DFT results

compound & space group & theory & depth of the other spin channel's band edge below the valence band maximum [eV] & width of the fully spin-polarized energy window above the CBM [eV] \\
\hline
KLi2UBr6 & C2/c & r2SCAN+U & 2.27 & 0.41 \\
TlCeCu2F8 & I422 & r2SCAN+U & 1.86 & 2.39 \\
C4H14F6N2O6P2U2 & P2_1/c, no. 14 & r2SCAN+rVV10 & 2.79 & 1.02 \\
RbTlMoBr6 & P-31c, no. 163 & r2SCAN+U+rVV10 & 0.67 & 2.78 \\
Rb4LiPu3O12 & I4/m, no. 87 & r2SCAN+U & 0.46 & 0.24 \\
Tl2MnBr5 & Cm, no. 8 & r2SCAN+U+rVV10 & 0.35 & 2.54 \\
Co(SO4)2 & P1 & r2SCAN+U & 0.05 & 0.82 \\
Ca2NiNb2O8 & C2/c, no. 15 & r2SCAN+U & 0.27 & 0.28 \\
h-HoMnO3 & - & r2SCAN+U & 0.47 & 0.61 \\
CaTiSn(PO4)3 & R3c & r2SCAN+U & 2.56 & 0.01 \\
Na3Ce2(CO3)4F & P6_3/mmc, no. 194 & r2SCAN+U & 1.57 & 0.89 \\